Calculated properties

| formula | symmetry | method | result |
|---|---|---|---|
| HfPd3Au2 | Cmmm | r2SCAN | average volume per atom 16.4 Å³ per atom |
| Sr2O(SO4) | No. 12 | r2SCAN0 | ε∞ 2.59; minimum optical phonon frequency at q = 0 -19 cm⁻¹; ω_max(Γ) with LO–TO splitting 1269 cm⁻¹ |
| Sc4GeSe2S | No. 10 | r2SCAN | 3d orbital population per Sc atom (occupied states) 1.9; barycentre of the filled part of the Sc 3d band referenced to the Fermi energy -3.15 eV; 4s orbital population per Ge atom (occupied states) 1.4; barycentre of the filled part of the Ge 4s band referenced to the Fermi energy -8.98 eV; 4p orbital population per Ge atom (occupied states) 3.4; barycentre of the filled part of the Ge 4p band referenced to the Fermi energy -2.36 eV |
| HfRh2Si2 | No. 139 | r2SCAN | L* (CIELAB colour) 78; CIE a* 0.00; b* value 9; chroma in the CIE L*a*b* colour space 9 |